Simulation summary

AgCu8 (space group No. 162); EAM (force field); unit cell volume 112.7 Å³; number of atoms in the cell 9; volume per atom 12.52 Å³
KSbO3 (space group R-3); PET-MAD-S 1.6 (machine-learned potential); unit cell volume (hexagonal axes) 463.6 Å³; number of formula units Z 6
BaMnTaN3 (space group No. 70); r2SCAN; unit-cell volume (Z = 16) 1410 Å³
ZnBeSe2 (space group Cm); r2SCAN; unit cell volume (Z = 4) 318.6 Å³
ScHfIr2 (space group I4/mmm); r2SCAN; unit-cell volume 135.8 Å³; number of atoms in the cell 8
elemental silver (space group No. 63); r2SCAN; unit-cell volume 418.8 Å³; number of atoms in the cell 24
KRbAsOF5 (space group Imm2); r²SCAN+D4; unit cell volume 291.2 Å³; number of formula units Z 2
Cd3ZnSe4 (space group R3m); r2SCAN; conventional cell volume (hexagonal axes, 24 atoms) 654.5 Å³; volume per atom 27.27 Å³
CuIn11W12O48 (space group No. 8); r²SCAN+U; volume of the conventional unit cell 1740 Å³; number of formula units Z 2; volume per atom 12.08 Å³
ilmenite-type calcium metaplumbate (space group No. 148); TM; cell volume (hexagonal axes, Z = 6) 438.5 Å³
Li2ZnGe (space group No. 216); r2SCAN; conventional cell volume (Z = 4) 227.0 Å³; volume per atom 14.19 Å³
Ta2RuCo (space group P4/mmm); optB86b-vdW (remark: not the ground state); unit-cell volume (4 atoms) 59.69 Å³